We ran r²SCAN on Li6AsS5I [Cc] and found that its maximum thickness-shear-mode (TSM) coupling coefficient k² is 5.2 %, its maximum clamped-film piezoelectric constant e$_{31}$,f is 0.27 C m⁻² and its max. energy harvesting FoM is 1.1 GPa.
We ran r2SCAN+rVV10 and r2SCAN on Al$_4$SbAs$_3$ [P$\bar{4}$3m] and found that its maximum thickness-shear-mode (TSM) coupling coefficient k² is 0.1 %, its maximum clamped-film piezoelectric constant e$_{31}$,f is 0.07 C m⁻² and its max. energy harvesting FoM is 0.1 GPa.
We ran r2SCAN+U and HSE06 on V3Mo(PO4)6 [P1] and found that its maximum thickness-shear-mode (TSM) coupling coefficient k² is 0.3 %, its maximum clamped-film piezoelectric constant e$_{31}$,f is 0.23 C m⁻² and its max. energy harvesting FoM is 0.4 GPa.
When RuSbAs [Pmn2$_1$] is calculated with r²SCAN, the maximum thickness-shear-mode (TSM) coupling coefficient k² is 0.0 %, the maximum clamped-film piezoelectric constant e$_{31}$,f is 0.13 C m⁻² and the max. energy harvesting FoM is 0.06 GPa.
When BaCoCO$_3$F$_2$ [P6$_3$] is calculated with r2SCAN+U and HSE06, the maximum thickness-shear-mode (TSM) coupling coefficient k² is 0.4 %, the maximum clamped-film piezoelectric constant e$_{31}$,f is 0.12 C m⁻² and the max. energy harvesting FoM is 0.16 GPa.
We ran r2SCAN+U and HSE06 on LiFeSiO4 [Pc] and found that its maximum thickness-shear-mode (TSM) coupling coefficient k² is 6.7 %, its maximum clamped-film piezoelectric constant e$_{31}$,f is 0.49 C m⁻² and its max. energy harvesting FoM is 3.7 GPa.